{"formula": "MoPt5Zn4", "sg": "P4/mmm", "xc": "DFT (r2SCAN)", "unit cell volume (Z = 1) [Å³]": 143.6, "volume per atom [Å³]": 14.36}
{"formula": "LiThFeH5", "sg": "Imm2, orthorhombic", "xc": "DFT (r2SCAN)", "unit cell volume (16 atoms) [Å³]": 155.2, "volume per atom [Å³]": 9.700}
{"formula": "Cu2TlIn5P4S4", "sg": "I-42m, tetragonal", "xc": "MACE-MPA-0 (machine-learned potential)", "unit cell volume [Å³]": 782.4, "number of atoms in the cell": 32}
{"formula": "TaMoAs2", "sg": "Imm2, orthorhombic", "xc": "DFT (r2SCAN)", "unit cell volume (8 atoms) [Å³]": 134.3, "volume per atom [Å³]": 16.79}